Calculations on $\mathrm{Sb_{Te}}$ (site 2 of 4) in Hg$_{2}$ZnSTe$_{2}$ (space group Cm, monoclinic) (1 of 12 replaced) with B1WC yield a total magnetic moment per cell of 1 μ_B and a largest local spin magnetic moment μ$_{spin}$ of 0.212 μ_B. With HLE17, we obtain for $\mathrm{Li_{i}}^{0}$ in CsLiZrF$_{6}$ (space group P312, trigonal) (27 atoms/cell) a total magnetic moment per cell of 1 μ_B and a largest local spin magnetic moment μ$_{spin}$ of 0.763 μ_B. Calculations on $\mathrm{Mn_{Ti}}$ in β-aluminum titanate (1 of 6 replaced) with GGA-PBEsol yield a total magnetic moment per cell of 3 μ_B and a largest local spin magnetic moment μ$_{spin}$ of 2.428 μ_B. With r2SCAN+D3(BJ), we obtain for $\mathrm{Pb_{Cu}}$ in CuH$_{6}$N$_{2}$Br (space group C2/c, monoclinic) (1 of 4 replaced) a total magnetic moment per cell of 1 μ_B and a largest local spin magnetic moment μ$_{spin}$ of 0.185 μ_B. Calculations on Ba_{Rb} (5-fold site) in RbSO2H (space group C2/m) (1/8 substitution) with vdW-DF-cx yield a total magnetic moment per cell of 1 μ_B and a largest local spin magnetic moment μ$_{spin}$ of 0.527 μ_B. With SOGGA, we obtain for $\mathrm{Va_{Cd}}^{0}$ (site 2 of 4) in MgCd$_{2}$S$_{3}$ (space group Cm, monoclinic) (36 atoms/cell) (remark: doubtful: the moment doesn't fit the electron count, so bands are partly filled on this k-mesh) a total magnetic moment per cell of 1.334 μ_B and a largest local spin magnetic moment μ$_{spin}$ of 0.168 μ_B. Calculations on $\mathrm{Cr_{Mg}}$ in B1 magnesium selenide (1 of 16 replaced) with HSE yield a total magnetic moment per cell of 4 μ_B and a largest local spin magnetic moment μ$_{spin}$ of 3.753 μ_B. With r²SCAN, we obtain for $\mathrm{Si_{O}}$ in AgNCO (space group Cmcm, orthorhombic) (x_Si = 12.5%) a total magnetic moment per cell of 2 μ_B and a largest local spin magnetic moment μ$_{spin}$ of 0.168 μ_B. With r²SCAN, we obtain for Ti substituting for Y in perovskite YGaO3 (space group Pnma) (1 in 8) a total magnetic moment per cell of 1 μ_B and a largest local spin magnetic moment μ$_{spin}$ of 0.822 μ_B. Calculations on $\mathrm{Sr_{K}}$ in KYRuH$_{6}$ (space group F$\bar{4}$3m, cubic) (1 of 8 replaced) with GGA-PBEsol (remark: doubtful: the moment doesn't fit the electron count, so bands are partly filled on this k-mesh) yield a total magnetic moment per cell of 0.768 μ_B and a largest local spin magnetic moment μ$_{spin}$ of 0.037 μ_B. Calculations on $\mathrm{Nb_{Se}}$ in Na$_{2}$H$_{4}$NiSe$_{2}$O$_{10}$ (space group P$\bar{1}$, triclinic) (1 of 4 replaced) with r2SCAN+rVV10 yield a total magnetic moment per cell of 3 μ_B and a largest local spin magnetic moment μ$_{spin}$ of 1.705 μ_B. Calculations on $\mathrm{Mo_{Sn}}$ in pyrite-type tin dioxide (space group Pa$\bar{3}$, cubic) (x_Mo = 6.25%) with r2SCAN+D3(BJ) yield a total magnetic moment per cell of 1.926 μ_B and a largest local spin magnetic moment μ$_{spin}$ of 1.268 μ_B. Calculations on a neutral Ru vacancy (site 2 of 2) in Y3RuO6 (space group R-3) (40-atom cell) with GGA-PBEsol (remark: doubtful: the moment doesn't fit the electron count, so bands are partly filled on this k-mesh) yield a total magnetic moment per cell of 3.269 μ_B and a largest local spin magnetic moment μ$_{spin}$ of 0.707 μ_B.